Simulation summary

crystal; symmetry; case; functional; surface electron affinity [eV]
(11-20)-oriented As3Cd2KMg2 surface; #166; 11.0 Å film; r²SCAN; 3.48
Zn2SnGeAs4; I-4; (101) surface, ending in half a plane of Zn over As, from the bulk band edges; r²SCAN; 4.50